Simulation summary

Formula	Space group	Theory	Calculated Eg^dir (with SOC) [eV]
LiTlF4	I41/a, no. 88	r2SCAN meta-GGA	3.59
BiGa2S4	P4/nnc	r2SCAN meta-GGA	2.18